Crystal  Symmetry  Method  Remark  Result
Ga5Mo  R-3c  r2SCAN meta-GGA  -  unit cell volume (hexagonal axes, Z = 6) 568.1 Å³
CsCaHClF  Pmmm  DFT (PBEsol)  -  cell volume V 116.8 Å³; number of formula units Z 1
ZnTa  Imma  r2SCAN meta-GGA  -  cell volume V 621.2 Å³; number of atoms in the cell 40
B32 TlNa  -  DFT (PBE)  -  conventional cell volume 452.8 Å³; number of atoms in the cell 16
Ti3SrBa2O9  Pm  rigid-ion Morse (force field)  doubtful  unit cell volume (15 atoms) 188.6 Å³
CaP2S6  C2/c  r2SCAN meta-GGA  -  unit cell volume 857.9 Å³; number of atoms in the cell 36
Mo3Nb  P2_1/m  DFT (PBEsol)  -  unit cell volume 129.4 Å³; number of formula units Z 2
Ag4ZnCl6  Cc  r²SCAN+rVV10  -  unit cell volume 1028 Å³; number of formula units Z 4